Si / r²SCAN / cell volume: 161.4 Å³ / number of atoms in the cell: 8
indium copper oxide (InCu7O4) [C2/m, No. 12] / GGA-PBE / unit cell volume (24 atoms): 353.4 Å³ / volume per atom: 14.73 Å³
intermetallic Sr2Au2Bi [P4/mbm, No. 127] / GGA-PBE / unit-cell volume: 292.7 Å³ / number of atoms in the cell: 10 / volume per atom: 29.27 Å³
beta1-PdZn / GGA-PBEsol / cell volume (Z = 1): 27.41 Å³
akimotoite (MgSiO3) [R-3] / rigid-ion Morse (force field) / unit cell volume (hexagonal axes): 277.7 Å³ / number of atoms in the cell: 30 / volume per atom: 9.257 Å³
mercury copper sulfide (HgCu4S5) [I-4, No. 82] / r²SCAN / unit cell volume: 373.3 Å³ / number of formula units Z: 2 / volume per atom: 18.67 Å³
CsGaCrF6 [Imma] / r2SCAN+U / cell volume V (Z = 4): 569.2 Å³ / volume per atom: 15.81 Å³
Re2O7 [P212121] / rVV10 / cell volume V: 1043 Å³ / number of atoms in the cell: 72 / volume per atom: 14.49 Å³